DFT results

Task: estimate the r2SCAN+rVV10 result for monoclinic C$_8$H$_{12}$Br$_2$Se [C2/c, No. 15].
Answer: electron effective mass m* 0.74 m_0